AgC4Li3 (R32, No. 155) | r²SCAN | magnetic moment: 0.0 μB per atom